| crystal | symmetry | case | method | remark | result |
|---|---|---|---|---|---|
| Rb3LiSi4 | No. 62 | - | r2SCAN | - | V_zz(Li) -0.193 ×10²¹ V/m²; asymmetry parameter η of the Li EFG tensor 0.06; magnitude of C_Q(Li) 0.187 MHz; highest NQR transition frequency for Li 0.093 MHz |
| TiRuIrGa | F-43m | - | r2SCAN + SOC | The undoped crystal's own electrons and holes change the coefficient by 10 μV/K or more up to 10¹⁹ per cm³ at 300 K, up to 10²⁰ at 600 K and up to 10²⁰ at 900 K, and the second set's often at heavier doping and lower temperature too. Those values hang on the gap, and on giving electrons and holes the same relaxation time. HSE06 gives these bands a gap of 0.52 eV | electrical conductivity per relaxation time σ/τ of the undoped material at room temperature 1.6 ×10¹⁸ per Ω m s; electrical conductivity per relaxation time σ/τ of the undoped material at 600 K 6.6 ×10¹⁸ per Ω m s; electrical conductivity per relaxation time σ/τ of the undoped material at 900 K 14 ×10¹⁸ per Ω m s |
| Mg4TeSe2S | No. 115 | - | r2SCAN+rVV10 | - | magnitude of C_Q(S) 3.83 MHz; highest NQR transition frequency for S 1.92 MHz |
| Sn2PbSi | No. 5 | - | MS0 | - | average volume per atom 31.9 Å^3/atom |
| BaCu2O2 | No. 141 | - | DSH+SOC | - | computed bandgap energy 3.40 eV |
| chalcopyrite ZnGeAs2 | - | - | r2SCAN + SOC | The undoped crystal's own electrons and holes change the coefficient by 10 μV/K or more up to 10¹⁹ per cm³ at 900 K, and the second set's often at heavier doping and lower temperature too. Those values hang on the gap, and on giving electrons and holes the same relaxation time. r2SCAN usually makes a gap too narrow. HSE06 gives these bands a gap of 0.96 eV | intrinsic Seebeck coefficient at room temperature -671 μV/K; intrinsic Seebeck coefficient at 600 K -337 μV/K; intrinsic Seebeck coefficient at 900 K -232 μV/K |
| ferroelectric LiNbO3 | No. 161 | Co_Li defect | HSE06 | further charges may be stable | ZPL energy for electron capture by the +3 charge state 4.11 eV; reorganization energy for electron capture by the q = +3 defect 0.76 eV; mean phonon energy ħω for electron capture at q = +3 78 meV; lower-bound Huang-Rhys factor for capture of an electron by the defect with charge +3 9.7; classical barrier for nonradiative electron capture in the +3 charge state 3.67 eV; emission maximum assuming radiative electron capture by a center of charge +3 3.35 eV |
| Ag2TiTe3O12 | No. 12 | - | r2SCAN | - | ratio of bulk to shear moduli (K/G) 1.61; longitudinal acoustic velocity 6.74 km s⁻¹; speed of sound (transverse waves) 3.93 km s⁻¹; mean sound speed 4.36 km s⁻¹; θ_Debye 533 K; κ_min 1.4 W/mK |
| SmYCo | No. 71 | - | PBEsol | doubtful | net magnetic moment μ 1.99 μB/atom |
| Hf3PdCoAuAl3 | No. 174 | - | PET-OMat-S (machine-learned potential) | - | bulk modulus B 133 GPa |
| a-Sn-Ga-Al-In-O (cation ratio Sn:Ga:Al:In = 68:14:9:9) | - | - | r2SCAN+rVV10 | a learned potential made the glass | dens. 6.20 g/cm^3 |
| PbGa2UBr8 | No. 10 | - | r2SCAN+U | - | m_e* 33.00 m_0 |
| Cs6MoP4 | No. 186 | - | r2SCAN+rVV10 | - | energy separation between the two highest valence bands 0.27 eV |
| MgZrNi4 | No. 216 | - | r2SCAN | - | 4d orbital population per Zr atom (occupied states) 3.4; zirconium 4d band centre (filled states only, Fermi level at zero) -2.77 eV; 3d orbital population per Ni atom (occupied states) 8.9; nickel 3d band centre (filled states only, Fermi level at zero) -2.14 eV |
| amorphous Ge0.9La0.1O1.42N0.35 on GaN | - | - | dielectric-dependent PBE0 | a learned potential made the glass | computed forbidden gap width of the dielectric 5.026 eV |
| FrDyCdSe3 | No. 63 | - | r2SCAN+rVV10 | 4f levels left out | E_hull 0.0 meV per atom; mass per unit volume 6.43 g/cm^3; ΔH_f (incl. SOC) -1.587 eV/atom |
| TaMoVCrC2 | P4mm | - | MACE-MPA-0 (machine-learned potential) | - | minimum optical phonon frequency ω_min at the Γ point (imaginary modes negative) 121.1 1/cm |
| CaLaIr4Si4 | No. 123 | - | r2SCAN | - | C11 313 GPa; C12 123 GPa; C13 84.8 GPa; C33 210 GPa; C44 102 GPa; C66 144 GPa |
| Na2Gd2MgSi4O12F2 | No. 14 | - | r2SCAN | - | max. atomic-sphere spin moment m_s 6.86 Bohr magnetons; total energy of the lowest non-AM ordering minus that of the lowest AM ordering -0.8 meV per magnetic atom |
| Zr4ZnGaN2 | No. 187 | - | r2SCAN | - | elastic shear modulus 90.3 GPa; modulus of elasticity 225 GPa; Poisson's ratio 0.24; mass per unit volume 6.77 g/cm^3; B 146 GPa; Ranganathan–Ostoja-Starzewski anisotropy index 0.09 |
| FrTl2NbS4 | No. 121 | uniaxially strained by +1.6% along [110] | PBEsol | - | minimum optical phonon frequency ω_min at the Γ point (imaginary modes negative) 24.64 1/cm; ε_∞ (isotropic average) 5.847; directionally averaged long-wavelength refractive index 2.418 |
| CuC10N2H6I4Br2 | No. 2 | - | r2SCAN+rVV10 | - | m_e* 11.00 m_0 |
| wolframite InNbO4 | - | - | HSE06 | - | enthalpy of formation -2.33 eV/atom |
| Nd2Cu2Hg | No. 65 | - | r2SCAN | not an altermagnet | degree of spin polarisation of a current flowing in the best direction 0.00 %; largest altermagnetic band splitting 0.00 eV; average AM spin splitting 0.000 eV |
| FrPH2 | Pmmn | - | r2SCAN+rVV10 | - | m_h* along b 0.37 m_0; m_h* (∥ a) 1.1 m_0; hole effective mass along c 34 m_0 |
| SrPtPdGa2 | No. 119 | - | r2SCAN | - | enthalpy of formation -0.82 eV/atom |
| Cs3Ag2CdF9 | No. 164 | - | r2SCAN | - | m_e* 1.10 m_0 |
| C12H16Cl3N8Rh | No. 2 | - | r2SCAN+rVV10 | - | average volume per atom 10.7 Å^3/atom |
| MoFe3Al6Si2 | P4/mmm | - | r2SCAN | - | maximum local moment m_max 1.24 Bohr magnetons; saturation magnetisation μ_0M_s 0.00 T; absolute DOS spin polarization at E_F 0.00 %; E(lowest non-FM order) − E(FM) -76 meV per magnetic atom |
| Nb2NiRuSn2 | I-42d | - | HSE06 + SOC | - | intrinsic S at T = 900 K (DOS scattering model) -126 μV/K |
| CaCu2Ga2 | No. 139 | - | r2SCAN | - | C11 131 GPa; C12 32.4 GPa; C13 66.5 GPa; C33 111 GPa; C44 39.2 GPa; C66 27.9 GPa |
| Hg4Cd2SeTe5 | No. 8 | - | WC | doubtful: it includes the strain energy of another functional's geometry | enthalpy of formation -0.23 eV/atom |